Computed values

Task: estimate the DFT (r2SCAN) result for the Mössbauer hyperfine parameters of 237Np in tetragonal Ba$_2$NpMoO$_6$ (space group I4/m).
Answer: δ$_{IS}$ (Np, rel. to NpAl$_2$) -32 mm/s

Q: What does r2SCAN+rVV10 give for the Mössbauer hyperfine parameters of 237Np in monoclinic Rb$_2$Y$_2$NpS$_6$ (space group C2/m)?
A: The δ$_{IS}$ (Np, rel. to NpAl$_2$) is -5 mm/s.

Task: estimate the r2SCAN+rVV10 result for the Mössbauer hyperfine parameters of 237Np in monoclinic K$_2$SrNpSe$_4$ (space group P2/m).
Answer: δ$_{IS}$ (Np, rel. to NpAl$_2$) 1 mm/s

Task: estimate the DFT (r2SCAN) result for the Mössbauer hyperfine parameters of 237Np in orthorhombic ScNpO$_3$ (space group Pnma).
Answer: δ$_{IS}$ (Np, rel. to NpAl$_2$) 28 mm/s